{"formula": "Cu3Ni4NbO12", "sg": "Cm", "xc": "r2SCAN+U", "volume of the unit cell (Z = 2) [Å³]": 373.6}
{"formula": "IrNiSi2", "sg": "Pmm2", "xc": "r2SCAN+rVV10+SOC", "volume of the unit cell [Å³]": 49.52, "number of formula units Z": 1, "volume per atom [Å³]": 12.38}
{"formula": "LaPdGa2", "sg": "Cmcm, No. 63", "xc": "DFT (r2SCAN)", "volume of the unit cell (Z = 4) [Å³]": 324.3}
{"formula": "Ti6CON", "sg": "P42nm", "xc": "HSE12s", "volume of the unit cell [Å³]": 219.5, "number of formula units Z": 2}
{"formula": "NaAuSe", "sg": "Cmme, No. 67", "xc": "DFT (r2SCAN)", "volume of the unit cell (12 atoms) [Å³]": 316.8, "volume per atom [Å³]": 26.40}
{"formula": "Sc2MoO6", "sg": "P2_12_12_1, No. 19", "xc": "DFT (r2SCAN)", "volume of the unit cell [Å³]": 420.8, "number of atoms in the cell": 36, "volume per atom [Å³]": 11.69}
{"formula": "NaCl-type mercury polonide", "xc": "r2SCAN+rVV10", "volume of the unit cell [Å³]": 238.5, "number of formula units Z": 4}
{"formula": "Cr2Al3", "sg": "P4_132, No. 213", "xc": "PET-OMat-S (machine-learned potential)", "volume of the unit cell (Z = 4) [Å³]": 275.2}
{"formula": "AlGa3N2Sb2", "sg": "P3m1, No. 156", "xc": "hybrid DFT (HSE06)", "volume of the unit cell (8 atoms) [Å³]": 146.3}
{"formula": "Ir4N", "sg": "Pm-3m", "xc": "SevenNet-l3i5 (machine-learned potential)", "volume of the unit cell (5 atoms) [Å³]": 68.19}
{"formula": "Y5Ni2Te2", "sg": "Cmcm, No. 63", "xc": "r2SCAN+rVV10", "volume of the unit cell [Å³]": 888.8, "number of atoms in the cell": 36}
{"formula": "CaLaFe4Ge4", "sg": "P4/mmm, No. 123", "xc": "hybrid DFT (HSE06)", "volume of the unit cell [Å³]": 186.0, "number of atoms in the cell": 10}
{"formula": "1T-ZrSe2", "sg": "P-3m1", "xc": "DFT (r2SCAN)", "volume of the unit cell [Å³]": 80.64, "number of formula units Z": 1, "volume per atom [Å³]": 26.88}
{"formula": "GeTa2V7S18", "sg": "P-3m1, No. 164", "xc": "DFT (r2SCAN)", "volume of the unit cell [Å³]": 576.0, "number of formula units Z": 1}
{"formula": "TlGaSb2", "sg": "P-4m2, No. 115", "xc": "SevenNet-l3i5 (machine-learned potential)", "volume of the unit cell [Å³]": 137.8, "number of formula units Z": 1}
{"formula": "LaHO2", "sg": "P21/m", "xc": "MACE-MPA-0+D3(BJ) (machine-learned potential)", "volume of the unit cell (8 atoms) [Å³]": 107.2}